First-principles data

TiVSn₂S₈ (#164), (0001)-plane biaxial strain: -2.4%
functional: rVV10
lattice parameter along the a axis: 3.493 Å
unit-cell parameter c: 23.49 Å
ρ: 3.966 g/cm3
mean nearest-neighbor separation: 2.500 Å
shortest V nearest-neighbour distance: 2.431 Å
d_max from V to its first coordination shell: 2.431 Å

Au₄SnSb₃ (#44)
functional: r²SCAN
imaginary part of the interband dielectric function at 3 eV: 10
imaginary part of the interband dielectric function at 5 eV: 4.8

Rh gate electrode on Al₂O₃
functional: r²SCAN
remark: a learned potential made the glass; this method failed a lab check: effective work function on HfO₂
Φ_m,eff: 4.894 eV

ZrFe₄Ir (#216)
functional: r²SCAN
volume-specific absorption cross-section σ_abs/V of a small sphere in H₂O (400–700 nm): 13 μm²/μm³
volume-specific absorption cross-section σ_abs/V of a small sphere in H₂O (700–1350 nm): 3.5 μm²/μm³

ZnSe(110) covered by TaSi₂(101̄0)
functional: r2SCAN+rVV10
shortest film–substrate distance: 2.39 Å
interface dipole: -0.933 eV

CaAl₄O₇ (monocalcium dialuminate) (#15)
functional: r2SCAN+U, scaled to measurement
r2SCAN+U-derived photon energy of Mn(II) emission: 2.32 eV

PuH2I3 (P-1)
functional: HSE
theoretical energy band gap: 2.6 eV

pyrochlore Y₂Mn₂O₇, gap: G0W0, wavelength: 193, period: 100, width: 30, height: 150
functional: r2SCAN with the gap of VASP's G0W0@r2SCAN, with independent particles
n_film(193 nm): 1.78
optical constant k of the film at 193 nm: 1.27

alpha-caesium tin iodide
functional: r2SCAN+rVV10
K_0: 19 GPa

Rh3Sb (P63/mmc)
functional: r²SCAN
number of 4d electrons per rhodium atom in filled states: 8.3
Rh 4d-band center vs. E_F (occupied states): -2.77 eV
number of 5s electrons per antimony atom in filled states: 1.5
Sb 5s-band center vs. E_F (occupied states): -10.74 eV
number of 5p electrons per antimony atom in filled states: 3.1
Sb 5p-band center vs. E_F (occupied states): -5.21 eV

Sm₃AgSiS₇ (#173)
functional: r²SCAN
in-plane electron effective mass m*_ab: 1.4 m0
electron effective mass along the c axis: 0.61 m0

Pr2Ga2Ge (Cmcm)
functional: r²SCAN
enthalpy of formation: -0.9 eV per atom